Computed values

Calculations on As2 Ca1 La1 Pt2 (P-3m1, No. 164) with r2SCAN yield a bare plasma frequency ω_pl of 3.74 eV, a Fermi velocity v_F (rms) of 7.45 ×10⁵ m/s, a product of resistivity and mean free path of 26.9 ×10⁻¹⁶ Ω m², a minimum plasma frequency of 0.79 eV, an ω_p,max of 4.55 eV and a ρλ product along the best axis of 18.2 ×10⁻¹⁶ Ω m². Calculations on La2 Se4 Sr1 Y1 (P2/m, No. 10) with r²SCAN+rVV10 yield a bare plasma frequency ω_pl of 4.12 eV, a Fermi velocity v_F (rms) of 6.20 ×10⁵ m/s, a product of resistivity and mean free path of 19.0 ×10⁻¹⁶ Ω m², a minimum plasma frequency of 3.99 eV, an ω_p,max of 4.29 eV and a ρλ product along the best axis of 18.0 ×10⁻¹⁶ Ω m².